We ran r2SCAN+rVV10 on monoclinic Cs2MnPu2Se6 in No. 12 and found that its volume of the conventional unit cell is 728.4 Å³ and its number of formula units Z is 2. When Ti6ZnAl in Pm-3 is calculated with r2SCAN, the cell volume V (8 atoms) is 130.5 Å³ and the volume per atom is 16.31 Å³. We ran PET-MAD-S 1.6 (machine-learned potential) on monoclinic tellurium (Te) in No. 12 (remark: doubtful: it relaxed to a cell whose proportions differ from the given one's by over 8%) and found that its cell volume V (6 atoms) is 194.8 Å³. We ran PBE on rock-salt magnesium sulfide in No. 225 and found that its unit cell volume is 143.0 Å³, its number of atoms in the cell is 8 and its volume per atom is 17.88 Å³.